| Crystal | Method | Result |
|---|---|---|
| cubic TaN(100)/SiO$_2$(001) (P4$_1$2$_1$2) | r²SCAN+rVV10 | shortest distance across the interface 1.75 Å |
| I4/m Ti4O5(101) on Fd-3m Si(111) | r²SCAN+rVV10 | shortest distance across the interface 2.50 Å; interfacial dipole energy -1.27 eV |
| Pm-3m YMg(110) on R-3m Bi2Te3(0001) | r²SCAN+rVV10 | shortest distance across the interface 2.72 Å |
| I-4 Cu2ZnSnS4(100) on P-1 HfZrO4(001) [baddeleyite (001)] | r²SCAN+rVV10 | shortest distance across the interface 1.92 Å |
| R-3m Bi(0001) on R-3 MnTiO3(0001) | r²SCAN+rVV10 | shortest distance across the interface 2.95 Å; interfacial dipole energy -0.07 eV |
| MgAu(110)/Zr$_2$N$_2$S(0001) | r²SCAN+rVV10 | shortest distance across the interface 2.15 Å; interfacial dipole energy -0.11 eV |
| LaTe(100)/CaAl$_4$O$_7$(100) | r²SCAN+rVV10 | shortest distance across the interface 2.36 Å; interfacial dipole energy 1.43 eV |
| NbAu$_2$(11$\bar{2}$0)/Ba$_3$As$_{14}$(010) | r²SCAN+rVV10 | shortest distance across the interface 2.48 Å; interfacial dipole energy 0.09 eV |
| Pm-3m Cu3Au(100) on I4/mmm CaO2(001) | r²SCAN+rVV10 | shortest distance across the interface 1.83 Å; interfacial dipole energy 0.10 eV |
| MgO(100)/tetragonal PbTiO$_3$(210) | r²SCAN+rVV10 | shortest distance across the interface 1.98 Å; interfacial dipole energy -0.89 eV |
| GaP(100)/InGaP$_2$(001) [zincblende (100)], lattice match 3 | r²SCAN+rVV10 | minimum film–substrate interatomic distance 2.38 Å; dipole at the interface 0.00 eV |
| I4/mmm Pt2Si(112) on P42/mnm SnO2(100) | r²SCAN+rVV10 | shortest distance across the interface 1.70 Å; interfacial dipole energy -1.13 eV |